First-principles data

Ca2NiGa (R3m) by r²SCAN+rVV10 -> energy above hull (E$_{hull}$) 48 meV atom⁻¹, cohesive energy of the solid 3.41 eV per atom, DOS at E$_F$ 0.79 per eV per atom, γ$_{band}$ 7.40 mJ/(mol K²), crystal density 3.23 g/cm³
Mg2Ag7In2 (Imm2) by DFT (r2SCAN) -> energy above hull (E$_{hull}$) 57 meV atom⁻¹, cohesive energy of the solid 2.64 eV per atom, DOS at E$_F$ 0.27 per eV per atom, γ$_{band}$ 7.0 mJ/(mol K²), crystal density 8.18 g/cm³
La8PtAs3Te4 (R-3m) by r²SCAN+rVV10 -> energy above hull (E$_{hull}$) 28 meV atom⁻¹, cohesive energy of the solid 5.48 eV per atom, DOS at E$_F$ 0.39 per eV per atom, γ$_{band}$ 14.7 mJ/(mol K²), crystal density 6.73 g/cm³, formation energy with SOC -1.783 eV per atom
Ba14Rh3Au6 (Cm) by DFT (r2SCAN) -> energy above hull (E$_{hull}$) 26 meV atom⁻¹, cohesive energy of the solid 3.34 eV per atom, DOS at E$_F$ 0.62 per eV per atom, γ$_{band}$ 33.8 mJ/(mol K²), crystal density 6.39 g/cm³, formation energy with SOC -0.491 eV per atom
HfVInC (P-6m2) by DFT (r2SCAN) -> energy above hull (E$_{hull}$) 76 meV atom⁻¹, cohesive energy of the solid 5.82 eV per atom, DOS at E$_F$ 0.33 per eV per atom, γ$_{band}$ 3.08 mJ/(mol K²), crystal density 9.52 g/cm³, formation energy with SOC -0.565 eV per atom
CuMn3Cr8S16 (R3m) by DFT (r2SCAN) -> energy above hull (E$_{hull}$) 5 meV atom⁻¹, cohesive energy of the solid 4.22 eV per atom, DOS at E$_F$ 0.24 per eV per atom, γ$_{band}$ 16.0 mJ/(mol K²), crystal density 3.78 g/cm³
GaNi$_4$Hf (F-43m, no. 216) by DFT (r2SCAN) -> energy above hull (E$_{hull}$) 57 meV atom⁻¹, cohesive energy of the solid 5.05 eV per atom, DOS at E$_F$ 0.62 per eV per atom, γ$_{band}$ 8.70 mJ/(mol K²), crystal density 10.65 g/cm³, formation energy with SOC -0.416 eV per atom
ordered CaMg$_{0.5}$Zn$_{1.5}$ (P6$_3$/mmc, no. 194) by DFT (r2SCAN) -> energy above hull (E$_{hull}$) 44 meV atom⁻¹, cohesive energy of the solid 1.94 eV per atom, DOS at E$_F$ 0.52 per eV per atom, γ$_{band}$ 3.69 mJ/(mol K²), crystal density 3.86 g/cm³
Al$_2$MnCr$_2$Mo (P4mm, no. 99) by DFT (r2SCAN) -> energy above hull (E$_{hull}$) 96 meV atom⁻¹, cohesive energy of the solid 3.96 eV per atom, DOS at E$_F$ 0.46 per eV per atom, γ$_{band}$ 6.48 mJ/(mol K²), crystal density 6.12 g/cm³
AlZr$_3$O (Cmcm, no. 63) by DFT (r2SCAN) -> energy above hull (E$_{hull}$) 3 meV atom⁻¹, cohesive energy of the solid 6.12 eV per atom, DOS at E$_F$ 0.48 per eV per atom, γ$_{band}$ 5.70 mJ/(mol K²), crystal density 6.10 g/cm³
BaMgAg2Au4 (R-3m) by DFT (r2SCAN) -> energy above hull (E$_{hull}$) 112 meV atom⁻¹, cohesive energy of the solid 3.27 eV per atom, DOS at E$_F$ 0.42 per eV per atom, γ$_{band}$ 8.00 mJ/(mol K²), crystal density 10.95 g/cm³, formation energy with SOC -0.366 eV per atom
La$_2$SrP (R3m, no. 160) by r²SCAN+rVV10 -> energy above hull (E$_{hull}$) 55 meV atom⁻¹, cohesive energy of the solid 4.35 eV per atom, DOS at E$_F$ 0.31 per eV per atom, γ$_{band}$ 2.92 mJ/(mol K²), crystal density 4.22 g/cm³
CaPt3Sn2 (P6/mmm) by DFT (r2SCAN) -> energy above hull (E$_{hull}$) 169 meV atom⁻¹, cohesive energy of the solid 4.91 eV per atom, DOS at E$_F$ 0.61 per eV per atom, γ$_{band}$ 8.64 mJ/(mol K²), crystal density 11.65 g/cm³, formation energy with SOC -0.604 eV per atom
AlHf$_2$N MAX phase by DFT (r2SCAN) -> energy above hull (E$_{hull}$) 34 meV atom⁻¹, cohesive energy of the solid 6.45 eV per atom, DOS at E$_F$ 0.32 per eV per atom, γ$_{band}$ 3.00 mJ/(mol K²), crystal density 10.57 g/cm³, formation energy with SOC -1.172 eV per atom
Al$_2$CuBa (R-3m, no. 166) by DFT (r2SCAN) -> energy above hull (E$_{hull}$) 70 meV atom⁻¹, cohesive energy of the solid 3.53 eV per atom, DOS at E$_F$ 0.47 per eV per atom, γ$_{band}$ 4.40 mJ/(mol K²), crystal density 4.26 g/cm³
Y2SnGe2 (Cmmm) by DFT (r2SCAN) -> energy above hull (E$_{hull}$) 82 meV atom⁻¹, cohesive energy of the solid 4.57 eV per atom, DOS at E$_F$ 0.46 per eV per atom, γ$_{band}$ 5.40 mJ/(mol K²), crystal density 6.22 g/cm³, formation energy with SOC -0.719 eV per atom
Cr$_3$La$_2$Si$_4$ (P2$_1$/c, no. 14) by DFT (r2SCAN) -> energy above hull (E$_{hull}$) 209 meV atom⁻¹, cohesive energy of the solid 4.46 eV per atom, DOS at E$_F$ 0.38 per eV per atom, γ$_{band}$ 8.10 mJ/(mol K²), crystal density 4.97 g/cm³
BeCu$_{12}$La (Fm-3c, no. 226) by DFT (r2SCAN) -> energy above hull (E$_{hull}$) 0.0 meV atom⁻¹, cohesive energy of the solid 3.99 eV per atom, DOS at E$_F$ 0.36 per eV per atom, γ$_{band}$ 11.8 mJ/(mol K²), crystal density 8.19 g/cm³
PdPtBi6 (R-3) by r²SCAN+rVV10 -> energy above hull (E$_{hull}$) 82 meV atom⁻¹, cohesive energy of the solid 3.33 eV per atom, DOS at E$_F$ 0.50 per eV per atom, γ$_{band}$ 9.44 mJ/(mol K²), crystal density 11.77 g/cm³, formation energy with SOC -0.062 eV per atom
Pt$_6$Ba$_2$GeB (R-3m, no. 166) by DFT (r2SCAN) -> energy above hull (E$_{hull}$) 23 meV atom⁻¹, cohesive energy of the solid 5.54 eV per atom, DOS at E$_F$ 0.24 per eV per atom, γ$_{band}$ 5.6 mJ/(mol K²), crystal density 13.09 g/cm³, formation energy with SOC -0.672 eV per atom
V3Au2 (I4/mmm) by DFT (r2SCAN) -> energy above hull (E$_{hull}$) 16 meV atom⁻¹, cohesive energy of the solid 4.29 eV per atom, DOS at E$_F$ 0.68 per eV per atom, γ$_{band}$ 8.00 mJ/(mol K²), crystal density 11.96 g/cm³, formation energy with SOC -0.138 eV per atom
ZnCu$_2$Pd$_9$ (P4/mmm, no. 123) by DFT (r2SCAN) -> energy above hull (E$_{hull}$) 19 meV atom⁻¹, cohesive energy of the solid 4.00 eV per atom, DOS at E$_F$ 1.01 per eV per atom, γ$_{band}$ 28.7 mJ/(mol K²), crystal density 11.17 g/cm³
ZrCoH$_3$ (zirconium cobalt hydride) (Cmcm, no. 63) by DFT (r2SCAN) -> energy above hull (E$_{hull}$) 0.0 meV atom⁻¹, cohesive energy of the solid 3.93 eV per atom, DOS at E$_F$ 0.20 per eV per atom, γ$_{band}$ 2.40 mJ/(mol K²), crystal density 6.37 g/cm³ [lab value: density = 6.5 g/cm³]
RhCa$_4$ (Pm-3m, no. 221) by DFT (r2SCAN) -> energy above hull (E$_{hull}$) 56 meV atom⁻¹, cohesive energy of the solid 2.95 eV per atom, DOS at E$_F$ 0.74 per eV per atom, γ$_{band}$ 8.70 mJ/(mol K²), crystal density 2.50 g/cm³